First-principles data

Compound  Space group  Functional  Electronic heat capacity coefficient γ [mJ/(mol K²)]
Ba$_2$PdNiSb$_2$ (barium palladium nickel antimonide)  P$\bar{6}$m2  PBEsol+DMFT  37.212
ErCoC (erbium cobalt carbide)  P4$_2$/mmc  PBEsol+DMFT  16.554